{"compound": "Ca3Mg2Cu2As4", "space_group": "P-3m1", "method": "hybrid DFT (HSE06)", "computed band gap [eV]": 0.92}
{"compound": "LaIn(AsO4)2", "space_group": "I-4", "method": "DFT (r2SCAN)", "mean electron mass [electron masses]": 0.35}
{"compound": "ordered ZnTe0.5Se0.5", "space_group": "I-42d", "system": "substitutional F impurity at the Te site", "method": "r²SCAN+rVV10 with HSE06 band edges", "transition level above valence band (+1/-1) [eV]": 1.45, "transition level below conduction band (+1/-1) [eV]": 0.84}
{"compound": "scheelite-type yttrium orthovanadate", "system": "substitutional Mn impurity at the Y site", "method": "r²SCAN with HSE06 band edges", "unpaired electrons (charge +4)": 0.00, "unpaired electrons (charge +1)": 3, "unpaired electrons (charge 0)": 4, "unpaired electrons (charge -1)": 5}
{"compound": "Cs4KTlTi2O7", "space_group": "P21", "method": "DFT (r2SCAN)", "computed least direct gap [eV]": 3.43}
{"compound": "Li3BN2", "space_group": "P21/c", "system": "B on N's site, site 4e at 0.07 0.56 0.78, in the growth that favours it most", "method": "r²SCAN with HSE06 band edges", "formation energy with Fermi level at valence band top (charge +2) [eV]": 2.21, "formation energy with Fermi level at valence band top (charge +1) [eV]": 2.27, "formation energy with Fermi level at valence band top (charge 0) [eV]": 3.25, "formation energy with Fermi level at valence band top (charge -1) [eV]": 5.83, "formation energy with Fermi level at valence band top (charge -2) [eV]": 9.38}
{"compound": "Ca2MgRu2", "space_group": "Immm", "method": "DFT (r2SCAN)", "reflectance (450 nm) [%]": 54, "reflectance (550 nm) [%]": 57, "reflectance (633 nm) [%]": 53, "reflectance (650 nm) [%]": 53}
{"compound": "ZnNiRhO4", "space_group": "Imma", "method": "r²SCAN+U", "electrons per atom (filled shells, Zn 3d)": 9.9, "band centre from the Fermi level (filled shells, Zn 3d) [eV]": -5.56, "electrons per atom (filled shells, Ni 3d)": 8.2, "band centre from the Fermi level (filled shells, Ni 3d) [eV]": -3.25, "electrons per atom (filled shells, Rh 4d)": 7.0, "band centre from the Fermi level (filled shells, Rh 4d) [eV]": -3.00}